{"formula": "InBSb2", "sg": "P-4m2", "case": "uniaxial strain ∥ [100]: -1%", "xc": "r²SCAN", "cell length c [angstrom]": 12.30, "theoretical density [g/cm3]": 5.962, "average distance from each atom to its closest neighbor [angstrom]": 2.517, "shortest B–neighbor distance in the first coordination shell [angstrom]": 2.373, "distance from B to its farthest first-shell neighbor [angstrom]": 2.393, "average strain perpendicular to the loading direction [%]": 0.267}